DFT results

- monoclinic Rb3K2IO6 (C2/m, No. 12): r2SCAN first-neighbor distance r(I–O) 1.91 angstrom, first-neighbor distance r(K–O) 2.72 angstrom, first-neighbor distance r(Rb–O) 2.75 angstrom
- Y4IrTeSe2 (P2/m): r2SCAN+rVV10 first-neighbor distance r(Y–Ir) 2.77 angstrom, first-neighbor distance r(Y–Se) 2.87 angstrom, first-neighbor distance r(Y–Te) 3.03 angstrom
- triclinic Ca2Cr2O7 (P-1, No. 2): r2SCAN+U first-neighbor distance r(Cr–O) 1.62 angstrom, first-neighbor distance r(Ca–O) 2.27 angstrom
- Ga4NbO8 (C2/m): r2SCAN first-neighbor distance r(Ga–O) 1.82 angstrom, first-neighbor distance r(Nb–O) 1.98 angstrom
- tetragonal CaPd8Pt4 (I4/mmm, No. 139): r2SCAN first-neighbor distance r(Pd–Pt) 2.63 angstrom, nearest-neighbour Pd–Pd distance 2.74 angstrom, first-neighbor distance r(Ca–Pd) 3.15 angstrom
- orthorhombic BaNiSi (Pnma, No. 62): r2SCAN first-neighbor distance r(Ni–Si) 2.23 angstrom, first-neighbor distance r(Ba–Ni) 3.17 angstrom
- hexagonal Ce5AgSn3 (P63/mcm, No. 193): r2SCAN first-neighbor distance r(Ce–Ag) 3.19 angstrom, first-neighbor distance r(Ce–Sn) 3.25 angstrom, nearest-neighbour Ce–Ce distance 3.31 angstrom
- tetragonal La2IrPd3Ge4 (P-4m2, No. 115): r2SCAN first-neighbor distance r(Ir–Ge) 2.52 angstrom, first-neighbor distance r(Pd–Ge) 2.52 angstrom, first-neighbor distance r(La–Pd) 3.29 angstrom